DFT results

AlAsS3 (C2/m); r²SCAN+rVV10; average on-site force constant of Al 180 N/m; average on-site force constant of As 183 N/m; average on-site force constant of S 142 N/m
Cu2O (Pn-3m); DFT-r2SCAN; average on-site force constant of Cu 160 N/m; average on-site force constant of O 285 N/m
NiGaB2O6 (P-1); r²SCAN+U; average on-site force constant of Ni 356 N/m; average on-site force constant of Ga 237 N/m; average on-site force constant of B 596 N/m; average on-site force constant of O 355 N/m
InNiLa3S7 (P6_3); DFT-r2SCAN; average on-site force constant of La 112 N/m; average on-site force constant of Ni 73 N/m; average on-site force constant of In 179 N/m; average on-site force constant of S 104 N/m
NiGaCr4S8 (F-43m); DFT-r2SCAN; average on-site force constant of Ni 115 N/m; average on-site force constant of Ga 164 N/m; average on-site force constant of Cr 190 N/m; average on-site force constant of S 166 N/m
1T-ZrS2 (P-3m1); r²SCAN+rVV10; average on-site force constant of Zr 175 N/m; average on-site force constant of S 128 N/m
Sc2Te3 (Immm); r²SCAN+rVV10; average on-site force constant of Sc 91 N/m; average on-site force constant of Te 89 N/m
Sc3SbTe3 (I4_132); r²SCAN+rVV10; average on-site force constant of Sc 95 N/m; average on-site force constant of Sb 121 N/m; average on-site force constant of Te 91 N/m
RhZnY2O6 (P2_1/c); DFT-r2SCAN; average on-site force constant of Y 189 N/m; average on-site force constant of Zn 146 N/m; average on-site force constant of Rh 544 N/m; average on-site force constant of O 178 N/m
NbLaBa2O6 (R-3); DFT-r2SCAN; average on-site force constant of Ba 86 N/m; average on-site force constant of La 209 N/m; average on-site force constant of Nb 392 N/m; average on-site force constant of O 138 N/m
Cd2OTe (I-42d); DFT-r2SCAN; average on-site force constant of Cd 97 N/m; average on-site force constant of O 133 N/m; average on-site force constant of Te 100 N/m